Calculated properties

RbPCl6 in C2/m / PET-MAD-S 1.6 (machine-learned potential) (remark: without LO-TO splitting) / highest optical phonon frequency at Γ 446 cm^-1
orthorhombic Sr2ZnSnO5 in Cmc21 / DFT-r2SCAN (remark: without LO-TO splitting) / highest optical phonon frequency at Γ 598 cm^-1
ScTi3N4 in Cmmm / PET-OMat-S (machine-learned potential) (remark: without LO-TO splitting) / highest optical phonon frequency at Γ 640 cm^-1
CaPdCu4 in F-43m / HISS (remark: without LO-TO splitting) / highest optical phonon frequency at Γ 269 cm^-1
monoclinic Ti4Co7Ni in P2/m / CHGNet 0.3.0 (machine-learned potential) (remark: without LO-TO splitting) / highest optical phonon frequency at Γ 288 cm^-1
trigonal InAl3As3P in P3m1 / DFT-r2SCAN (remark: without LO-TO splitting) / highest optical phonon frequency at Γ 428 cm^-1
orthorhombic Gd2WO6 in P212121 / DFT-r2SCAN (remark: without LO-TO splitting) / highest optical phonon frequency at Γ 834 cm^-1
tetragonal Ba2STe in P4/mmm / DFT-PBEsol (remark: without LO-TO splitting) / highest optical phonon frequency at Γ 135 cm^-1